amorphous Ta–Nb–Zr–La–O (19.4 at.% Ta, 5.3 at.% Nb, 3.2 at.% Zr, 1.5 at.% La and 70.5 at.% O) | r2SCAN+rVV10 (remark: a learned potential made the glass) | vibrational entropy at 300 K 2.43 k_B per atom | zero-point energy 70.9 meV per atom
Cu<sub>4</sub>IrO<sub>4</sub> [Immm] | PET-OMat, harmonic, at constant volume, on a structure that the potential relaxed and DFT didn't | constant-volume heat capacity C<sub>V</sub> at 298 K (MLIP, harmonic approximation) 180.0 J/(mol K)
CuSn with Pt on 5 of 10 Cu sites | r²SCAN | volume change relative to the constituent elements -4.72 % | Δ<sub>f</sub>H -0.383 eV/atom | energy above the convex hull of competing phases 0.0079 eV/atom
Y<sub>3</sub>Fe<sub>7</sub>Cu<sub>2</sub> [R-3m] | r²SCAN | ΔE<sub>hull</sub> 104 meV per atom | cohesion energy 4.38 eV per atom | DOS at E<sub>F</sub> 0.72 per eV per atom | γ<sub>band</sub> 20.3 mJ/(mol K²) | theoretical density 6.89 g/cm^3